First-principles data

crystal & symmetry & method & result \\
\hline
KNa3TcO5 & C2/m & r²SCAN & cell volume V 576.8 Å³; number of formula units Z 4 \\
chalcopyrite ZnGeAs$_2$ & I$\bar{4}$2d & HISS & cell volume V 356.8 Å³; number of atoms in the cell 16 \\
MnCrBr4 & P21212 & r²SCAN+U+rVV10 & cell volume V (Z = 2) 318.5 Å³ \\
Al3As2P & Cmc21 & revPBE & cell volume V (Z = 4) 550.4 Å³ \\
In$_2$GaAlN$_4$ (indium gallium aluminum nitride) & P3m1 & PET-OMat-S (machine-learned potential) & cell volume V 108.7 Å³; number of formula units Z 1 \\
SrHgF$_6$ (strontium mercury fluoride) & R$\bar{3}$m & r²SCAN & cell volume V (hexagonal axes, 24 atoms) 338.2 Å³; volume per atom 14.09 Å³ \\
Li$_4$Mn$_2$As$_3$ (lithium manganese arsenide) & C222 & r²SCAN & cell volume V 647.6 Å³; number of atoms in the cell 36 \\
GaP (gallium phosphide) & P4$_2$/mnm & GGA-PBEsol & cell volume V 169.9 Å³; number of atoms in the cell 8 \\